Calculated properties

Task: estimate the r2SCAN+rVV10 result for C10H16BrCuN4S2 (C2/c).
Answer: mean electron mass 1.90 electron masses

Q: What does r²SCAN give for Sr2Fe3O3S2 (Pbam)?
A: The Curie Weiss temperature is -452 K.

Q: What does r²SCAN give for CaScTaIr2 (I-4m2)?
A: The unscreened plasma energy of free electrons is 2.97 eV, the least unscreened plasma energy over polarisations is 2.73 eV, the lowest plasmon is 11.37 eV, the sunlight absorbed by an opaque piece is 50 %, the daylight through a 10 nm film is 31 % and the width of hyperbolic range is 0.00 eV.

Task: estimate the MACE-MPA-0 (machine-learned potential) result for ordered Ta0.5Nb0.5Co3Al2 (I4/mmm) (-0.75% biaxial strain in the (001) plane).
Answer: lowest optical phonon at the zone centre (negative if imaginary) 93.00 cm⁻¹

Q: What does HSE06 give for YBi2O4At (P4/mmm)?
A: The theoretical least direct gap is 1.85 eV, the theoretical band gap with spin-orbit coupling is 0.63 eV and the theoretical least direct gap with spin-orbit coupling is 0.63 eV.

Task: estimate the r2SCAN+rVV10 result for C20H14S2 (P-1).
Answer: hole mass (at 13° from [11−1]) 38 m_e

Q: What does optB88-vdW give for Nb2Cr3Mo (R-3m)?
A: The density of states within about 0.4 eV of the Fermi level is 1.190 states/eV per atom.

Q: What does BEEF-vdW give for ordered Ga0.75Al0.25Sb0.25As0.75 (P3m1)?
A: The lowest optical phonon at the zone centre (negative if imaginary) is 45.63 cm⁻¹.

Q: What does HSE06+SOC give for ZrSe2 (R-3m)?
A: The undoped conductivity over relaxation time (600 K) is 0.0078 ×10¹⁸ per Ω m s and the undoped conductivity over relaxation time (900 K) is 0.15 ×10¹⁸ per Ω m s.

Task: estimate the r2SCAN+rVV10 result for Sr2InBi4 (I4/mmm).
Answer: width of hyperbolic range 0.07 eV and mean interband ε2 from 800 to 2500 nm 31

Q: What does r2SCAN+rVV10 give for YCu2Sb2(151) surface (Cmcm)?
A: The surface energy is 0.98 J/m².

Q: What does r2SCAN+U and HSE06 give for La3VO6 (Cmc21) (remark: signs depend on the cell's orientation)?
A: The piezoelectric stress coefficient (e15) is 0.18 C/m², the piezoelectric stress coefficient (e24) is -0.07 C/m², the piezoelectric stress coefficient (e31) is -0.26 C/m², the piezoelectric stress coefficient (e32) is -0.38 C/m² and the piezoelectric stress coefficient (e33) is 0.05 C/m².

Q: What does r2SCAN+rVV10 give for YInSeS (R3m) (at 300 K)?
A: The median speed (heat carriers along the best direction) is 1.5 km/s and the median lifetime (heat carriers along the best direction) is 2.1 ps.

Q: What does r²SCAN give for NaSr3TaS6 (R-3c)?
A: The energy above hull is 6 meV/atom, the cohesive energy is 4.84 eV/atom, the density is 4.17 g/cm³ and the formation energy with spin-orbit coupling is -1.914 eV/atom.

Task: estimate the r²SCAN result for TiMoCo6 (P-6m2) (at 8 GPa).
Answer: change in volume -2.804 %

Q: What does r²SCAN give for BiGaAsO6 (P-31c)?
A: The nearest neighbours (As–O) is 1.83 Å, the nearest neighbours (Ga–O) is 1.96 Å and the nearest neighbours (Bi–O) is 2.28 Å.

Task: estimate the r²SCAN result for ZrWRe2N6 (C2) (temperature: 300) (remark: without scattering by electrons).
Answer: lattice thermal conductivity in its best direction at 300 K by the Boltzmann equation in r2SCAN 72.62 W/(m K), mean lattice thermal conductivity with one isotope of each element at 300 K by the Boltzmann equation in r2SCAN 59.51 W/(m K), lattice thermal conductivity along a at 300 K by the Boltzmann equation in r2SCAN 66.58 W/(m K), lattice thermal conductivity along b at 300 K by the Boltzmann equation in r2SCAN 72.62 W/(m K) and lattice thermal conductivity along c at 300 K by the Boltzmann equation in r2SCAN 33.42 W/(m K)

Task: estimate the r²SCAN result for FeSi-type ZrSb.
Answer: quadrupole coupling size (Sb) 67.2 MHz and highest NQR line (Sb) 20.2 MHz

Task: estimate the r2SCAN+rVV10 result for HgMnCl4(0001) surface (R-3m).
Answer: surface semilocal electron affinity 4.82 eV and surface semilocal ionisation energy 6.97 eV

Task: estimate the r²SCAN result for V4Cr3Rh (P4/mmm).
Answer: elastic constant (C11) 261 GPa, elastic constant (C12) 126 GPa, elastic constant (C13) 58.5 GPa, elastic constant (C33) 332 GPa, elastic constant (C44) 77.4 GPa and elastic constant (C66) 129 GPa

Task: estimate the PBEsol result for ordered CaGa2Sn0.5Ge0.5 (Cmmm).
Answer: density of states within about 0.4 eV of the Fermi level 0.426 states/eV per atom and energy of mixing from CaGa2Sn and CaGa2Ge in the P4/mmm structure 5.785 meV/atom

Task: estimate the DD-RSH-CAM result for substitutional F on the S site (F(S)) in 3R-MoS2 (R3m) (site 3a at 0 0 0.42).
Answer: transition level above valence band (+1/0) 0.52 eV and transition level below conduction band (+1/0) 0.82 eV

Q: What does HSE06 give for CaTi2SnO6 (Amm2)?
A: The net moment is 0.00 μB per atom.

Q: What does r²SCAN give for Mg4Pd7Si6 (Im-3m)?
A: The shear modulus is 72.1 GPa, the Young's modulus is 182 GPa, the Poisson ratio is 0.26, the density is 6.44 g/cm³, the hydrostatic bulk modulus is 127 GPa and the universal anisotropy index is 0.01.

Task: estimate the r2SCAN+rVV10 result for La5Ge2Te2 (Cmce).
Answer: plasma frequency 1.82 eV, rms Fermi velocity 2.21 ×10⁵ m/s, resistivity times mean free path 35.2 ×10⁻¹⁶ Ω m², lowest plasma frequency 1.64 eV, highest plasma frequency 2.03 eV and resistivity times mean free path along best axis 30.2 ×10⁻¹⁶ Ω m²

Q: What does r2SCAN with HSE06 band edges give for interstitial Cu in BN (F-43m) (in the growth that favours it most)?
A: The formation energy with Fermi level at valence band top (charge +1) is 11.03 eV and the formation energy with Fermi level at valence band top (charge 0) is 15.60 eV.

Task: estimate the r²SCAN result for Sr3V2O6 (I4/mmm).
Answer: lowest optical phonon at the zone centre (negative if imaginary) 90.40 cm⁻¹

Q: What does r²SCAN give for Ba2Pt8P (Amm2)?
A: The permittivity at 633 nm (ε1) is -1.5 and the permittivity at 633 nm (ε2) is 23.

Task: estimate the r²SCAN result for CaSn2 (Cmmm).
Answer: reflectance (450 nm) 70 %, reflectance (550 nm) 73 %, reflectance (633 nm) 75 % and reflectance (650 nm) 75 %

Task: estimate the HSE06 result for C13H12ClN3O4 (C2/c).
Answer: theoretical band gap 2.50 eV

Q: What does r2SCAN with HSE06's shift give for amorphous In37Sn36Zn27 oxide (remark: a learned potential made the glass)?
A: The refractive index at 633 nm is 2.115.

Q: What does r2SCAN+rVV10 give for C11H12O3 (C2)?
A: The hole mass (along b) is 4.6 m_e and the hole mass (along c) is 7.8 m_e.